{"compound": "monoclinic Cu2Se8Sn3Tl2", "space_group": "No. 12", "method": "r2SCAN", "net magnetic moment μ [μ_B/atom]": 0.00}
{"compound": "hexagonal CN2TaW2", "space_group": "No. 187", "method": "PBEsol", "ρ [g/cm^3]": 15.81, "avg. NN distance r_NN [Å]": 2.187, "cell length a [Å]": 2.896, "unit-cell edge length c [Å]": 8.512, "mean W-site bond distance (CN = 6) [Å]": 2.183}
{"compound": "cubic AlCCr3", "space_group": "No. 221", "system": "spin polarization neglected", "method": "r2SCAN", "mean atomic volume [Å^3/atom]": 11.2}
{"compound": "orthorhombic B6Co7Gd3Ir2", "space_group": "No. 65", "method": "r2SCAN", "net magnetic moment μ [μ_B/atom]": 1.07}
{"compound": "monoclinic AlBe3LiS5", "space_group": "No. 4", "method": "r2SCAN", "electronic contribution to the dielectric constant": 4.63, "frequency of the lowest-lying optic mode at the zone centre [1/cm]": 124, "maximum phonon frequency ω_max at Γ (with NAC) [1/cm]": 645, "mean wavenumber of the polar vibrational modes [1/cm]": 459}
{"compound": "LaCo2B2", "space_group": "I4/mmm", "system": "+3% uniaxial strain along [001]", "method": "r2SCAN", "mean atomic volume [Å^3/atom]": 13.4}
{"compound": "KHfAsTe", "space_group": "R3m", "method": "PBE", "mean atomic volume [Å^3/atom]": 29.2}
{"compound": "monoclinic AgBr5La2Se", "space_group": "No. 6", "method": "r2SCAN", "net magnetic moment μ [μ_B/atom]": 0.00}
{"compound": "cubic CaY3", "space_group": "No. 221", "method": "r2SCAN", "mean atomic volume [Å^3/atom]": 35.7}
{"compound": "trigonal Li2P2Zr", "space_group": "No. 164", "method": "HSE06+D3", "ΔH_f [eV/atom]": -1.13}
{"compound": "monoclinic Bi2Ni3Se2", "space_group": "No. 12", "method": "r2SCAN", "charge-current spin polarization P_j (majority spin positive) [%]": 0.0, "lowest intraband plasma frequency over all polarization directions [eV]": 3.06, "largest principal value of the plasma frequency tensor [eV]": 3.95, "ρλ [10⁻¹⁶ Ω m²]": 22.9, "ρλ along the best axis [10⁻¹⁶ Ω m²]": 18.2, "resistivity × electron MFP, worst axis [10⁻¹⁶ Ω m²]": 32.1}
{"compound": "cubic As3Ga4N", "space_group": "No. 215", "method": "PBEsol", "Voigt-Reuss-Hill Poisson ratio ν_VRH": 0.281, "empirical-model Hv [GPa]": 6.502, "polycrystalline longitudinal elastic wave velocity v_l [km/s]": 5.051, "polycrystalline transverse sound velocity [km/s]": 2.786, "Debye temperature (elastic) [K]": 344.2}